| Crystal | Symmetry | Case | Method | Result |
|---|---|---|---|---|
| Ir1 Rh1 Ta1 Zn1 | I-4m2 | uniaxial [001] strain of +1.5% | PBEsol+DMFT | γ 2.948 mJ/(mol K²) |
| Cs2 F12 Rh1 Zn3 | R-3m | - | r2SCAN meta-GGA | hull distance 29 meV per atom; cohesive energy of the solid 3.71 eV atom⁻¹; DOS(EF) 0.27 per eV per atom; Sommerfeld parameter γ from the bare DOS at EF 11.5 mJ/(mol K²); mass density 4.57 g/cm³ |
| Al2 Cu2 Se3 Te1 | C2 | - | r2SCAN meta-GGA | molar heat capacity at constant volume at 50 K 64.8 J/(mol K); molar heat capacity at constant volume at 100 K 122.4 J/(mol K); molar heat capacity at constant volume at 200 K 169.6 J/(mol K); molar heat capacity at constant volume at 298 K 184.8 J/(mol K); molar heat capacity at constant volume at 600 K 195.2 J/(mol K); molar heat capacity at constant volume at 1000 K 198.4 J/(mol K) |
| Dy1 In2 Ni1 | Cmcm | (001)-oriented surface, film thickness 7.4 Å | PBEsol+DMFT | γ 6.948 mJ/(mol K²) |
| Bi1 La4 Sb1 Se2 | P2/m | - | r2SCAN+rVV10 | hull distance 14 meV per atom; cohesive energy of the solid 5.29 eV atom⁻¹; DOS(EF) 0.45 per eV per atom; Sommerfeld parameter γ from the bare DOS at EF 8.56 mJ/(mol K²); mass density 6.83 g/cm³; ΔHf (incl. SOC) -1.831 eV atom⁻¹ |
| Mo1 Ta3 | Cmmm | - | r2SCAN meta-GGA | hull distance 30 meV per atom; cohesive energy of the solid 7.47 eV atom⁻¹; DOS(EF) 0.96 per eV per atom; Sommerfeld parameter γ from the bare DOS at EF 9.08 mJ/(mol K²); mass density 15.28 g/cm³; ΔHf (incl. SOC) -0.099 eV atom⁻¹ |
| O4 Pt1 V1 | I41md | - | r2SCAN meta-GGA | vibrational contribution to the entropy at 50 K 3.6 J/(mol K); vibrational contribution to the entropy at 100 K 17.4 J/(mol K); vibrational contribution to the entropy at 200 K 55.8 J/(mol K); vibrational contribution to the entropy at 298 K 93.0 J/(mol K); vibrational contribution to the entropy at 600 K 179.4 J/(mol K); vibrational contribution to the entropy at 1000 K 251.4 J/(mol K) |
| C4 Cs1 F9 O3 S1 | P21 | - | r2SCAN+rVV10 | molar heat capacity at constant volume at 50 K 90 J/(mol K); molar heat capacity at constant volume at 100 K 146 J/(mol K); molar heat capacity at constant volume at 200 K 225 J/(mol K); molar heat capacity at constant volume at 298 K 279 J/(mol K); molar heat capacity at constant volume at 600 K 374 J/(mol K); molar heat capacity at constant volume at 1000 K 416 J/(mol K) |
| Au3Pd2In | P-6m2 | - | PBEsol+DMFT | γ 4.320 mJ/(mol K²) |
| Ba3 O6 Se1 | R-3 | - | r2SCAN meta-GGA | vibrational contribution to the entropy at 50 K 36 J/(mol K); vibrational contribution to the entropy at 100 K 96 J/(mol K); vibrational contribution to the entropy at 200 K 192 J/(mol K); vibrational contribution to the entropy at 298 K 267 J/(mol K); vibrational contribution to the entropy at 600 K 421 J/(mol K); vibrational contribution to the entropy at 1000 K 544 J/(mol K) |
| CaCoAuSi2 | I-4m2 | - | PBEsol+DMFT | γ 19.460 mJ/(mol K²) |
| TaMo3 | P4/mmm | - | PET-OMAD-S (machine-learned potential) | lowest optical phonon frequency at Γ (imaginary shown as negative) 123.9 cm^-1; directionally averaged linear coefficient of thermal expansion (CTE) at 300 K 5.409 ×10⁻⁶ K⁻¹; linear thermal expansion coefficient perpendicular to the c axis at 300 K 5.330 ×10⁻⁶ K⁻¹; linear expansion coefficient α∥c at 300 K 5.567 ×10⁻⁶ K⁻¹; mode-averaged Grüneisen parameter at T = 300 K 1.581; constant-pressure heat capacity at 300 K 94.16 J/(mol K) |